First-principles data

Crystal & Symmetry & Method & Volume of the unit cell (hexagonal axes) [Å³] & Number of atoms in the cell & Volume per atom [Å³] \\
\hline
Cu1 Ga1 Te4 Y2 & R3m, no. 160 & r²SCAN+rVV10 & 700.8 & 24 & 29.20 \\